L21 TaNi2Al | r2SCAN+rVV10 | unit-cell volume: 207.5 Å³ | number of atoms in the cell: 16
C16H6F4N2O2 in P21/c | HSE06+D3(BJ) | unit-cell volume (Z = 2): 627.6 Å³ | volume per atom: 10.46 Å³
intermetallic NbCuSn in Pnma, no. 62 | DFT-r2SCAN | unit-cell volume: 205.1 Å³ | number of formula units Z: 4
Rb2InBiI6 (rubidium indium bismuth iodide) in R3, no. 146 | DFT (LDA) | unit-cell volume (hexagonal axes): 1331 Å³ | number of formula units Z: 3 | volume per atom: 44.38 Å³
Al3GaPSb3 in Amm2, no. 38 | HISS+SOC | unit-cell volume (16 atoms): 425.1 Å³
Mo3O5 (molybdenum oxide) in P21/c, no. 14 | r2SCAN+U | unit-cell volume: 755.2 Å³ | number of atoms in the cell: 64
GaAl2N3 in P4/nmm | PET-OMAD-S (machine-learned potential) | unit-cell volume: 104.2 Å³ | number of atoms in the cell: 12
MgInAlSe4 (magnesium indium aluminum selenide) in I-4, no. 82 | DFT-r2SCAN | unit-cell volume: 384.0 Å³ | number of atoms in the cell: 14 | volume per atom: 27.43 Å³
intermetallic W8Mo in I4/mmm, no. 139 | PET-OMat-S (machine-learned potential) | unit-cell volume: 290.3 Å³ | number of formula units Z: 2 | volume per atom: 16.13 Å³
Cd2CuHgTe4 (cadmium copper mercury telluride) in Pmm2, no. 25 | DFT-r2SCAN | unit-cell volume (8 atoms): 258.2 Å³ | volume per atom: 32.28 Å³
Cs2CaSiTe4 in Fddd, no. 70 | r2SCAN+rVV10 | unit-cell volume: 2767 Å³ | number of formula units Z: 8
Y3GaO6 (yttrium gallium oxide) in Cmc21, no. 36 | DFT-HSE06 | unit-cell volume: 528.4 Å³ | number of formula units Z: 4 | volume per atom: 13.21 Å³
ScAl3O6 (scandium aluminum oxide) in R3, no. 146 | DFT-PBEsol | unit-cell volume (hexagonal axes, 30 atoms): 279.1 Å³ | volume per atom: 9.304 Å³
LaNiMn2N3 (lanthanum nickel manganese nitride) in P212121, no. 19 | DFT-r2SCAN | unit-cell volume (56 atoms): 731.4 Å³
RhTaO4 (rhodium tantalum oxide) in I41md, no. 109 | DFT-r2SCAN | unit-cell volume (24 atoms): 269.3 Å³
UB6 (uranium boride) in Pm-3m, no. 221 | DFT-PBE | unit-cell volume: 67.20 Å³ | number of atoms in the cell: 7